Compound	Symmetry	Functional	Permittivity at 633 nm (ε1)	Permittivity at 633 nm (ε2)
tetragonal Co1 Mn1 Nb1 Ti1	No. 99	r2SCAN	15	30
monoclinic Al3 Pt1 Y3	No. 12	r2SCAN	-1.4	14
tetragonal Mn1 Zr8	No. 139	r2SCAN	-5.4	20
cubic Cu1 Ga1 Rh1 Ti1	No. 216	r2SCAN	1.0	24